Simulation summary

r2SCAN meta-GGA gives Ag2HgSI2 (C2221) a cell volume (24 atoms) of 750.0 Å³. DFT (PBEsol) predicts that CaScGe2 (P21/m) has a unit-cell volume (8 atoms) of 167.9 Å³. r2SCAN meta-GGA predicts that TaMo4 (I4/m) has a unit cell volume of 160.4 Å³ and a number of formula units Z of 2. r2SCAN meta-GGA predicts that InAlSb2 (P-4m2) has a unit-cell volume (4 atoms) of 128.9 Å³. r2SCAN meta-GGA gives W3Ru (Pm-3m) a unit cell volume of 61.75 Å³, a number of atoms in the cell of 4 and a volume per atom of 15.44 Å³. r²SCAN+rVV10 gives Y8CAs3Se3 (R-3m) a cell volume V (hexagonal axes) of 1110 Å³, a number of atoms in the cell of 45 and a volume per atom of 24.66 Å³. r²SCAN+rVV10 gives WMoS4 (P-6m2) a unit-cell volume (6 atoms) of 108.6 Å³ and a volume per atom of 18.10 Å³. rev-vdW-DF2 predicts that SbB7N8 (Amm2) has a unit-cell volume of 325.8 Å³, a number of atoms in the cell of 32 and a volume per atom of 10.18 Å³. r2SCAN meta-GGA gives LaCu3Sb2 (P-3m1) a unit-cell volume of 121.8 Å³ and a number of formula units Z of 1. HSE06 hybrid DFT gives Ti3Au2Ga (P4/mmm) a volume of the unit cell of 97.68 Å³ and a number of formula units Z of 1. r²SCAN+rVV10 gives Cd3Se2Br2 (Pmc21) a volume of the conventional unit cell of 435.5 Å³ and a number of formula units Z of 2. revPBE+D3(BJ) predicts that Hg2SbCl (R3m) has a cell volume V (hexagonal axes, 12 atoms) of 401.4 Å³. r²SCAN+rVV10 gives OsO2F (P4/mmm) a cell volume (Z = 1) of 55.40 Å³. vdW-DF-cx predicts that MgCdSSe (P3m1) has a cell volume V of 104.1 Å³ and a number of formula units Z of 1. DFT (PBE) gives InSn2N (P63/mmc) a cell volume (8 atoms) of 172.0 Å³. r2SCAN meta-GGA gives CaYAuGe (F-43m) a unit-cell volume of 370.7 Å³ and a number of atoms in the cell of 16. PET-OMat-S (machine-learned potential) predicts that PdNi3Al4 (P4/mmm) has a unit cell volume of 101.3 Å³ and a number of formula units Z of 1. r2SCAN meta-GGA predicts that Sr3Ga2As4 (C2/c) has a volume of the conventional unit cell of 974.5 Å³ and a number of formula units Z of 4. GAM predicts that Sn4Ge2Si3C3 (P1) has a cell volume V (Z = 1) of 245.9 Å³. DFT (PBEsol) gives Sn2Cd2Se3Te (P4/mmm) a volume of the unit cell (8 atoms) of 203.7 Å³. r2SCAN meta-GGA gives Cu3MnS4 (Pmn21) a unit cell volume (Z = 2) of 294.2 Å³ and a volume per atom of 18.39 Å³. LAK predicts that Cd3PtGa3Ge2 (P-62m) has a cell volume (9 atoms) of 180.8 Å³. DFT (PBEsol) gives Fe5CoPd2Ni2 (P4/mmm) a conventional cell volume of 117.9 Å³ and a number of formula units Z of 1. rVV10 predicts that MoS2 (R-3m) has a cell volume V (hexagonal axes, 9 atoms) of 165.4 Å³. r²SCAN+D3(BJ) gives Bi2InO4F (C2/m) a unit cell volume (Z = 2) of 222.0 Å³. r²SCAN+rVV10 predicts that Zr2SiSe6 (P21/m) has a unit cell volume (Z = 2) of 463.3 Å³. r2SCAN meta-GGA predicts that Zn(BF4)F (C2/c) has a unit-cell volume of 334.3 Å³, a number of formula units Z of 4 and a volume per atom of 11.94 Å³. r2SCAN meta-GGA gives ErRu3C (Pm-3m) a unit cell volume (5 atoms) of 69.75 Å³. LAK predicts that Sr(OH)2 (Pnma) has a unit-cell volume (Z = 4) of 238.0 Å³. r2SCAN meta-GGA gives Sn3SeTe2 (Immm) a unit-cell volume of 367.3 Å³ and a number of formula units Z of 2. rev-vdW-DF2 gives Zr2PtS6 (C2/m) a unit cell volume (18 atoms) of 389.3 Å³. DFT (PBEsol) predicts that SrHOBr (C2/m) has a volume of the conventional unit cell (Z = 4) of 322.1 Å³ and a volume per atom of 20.13 Å³.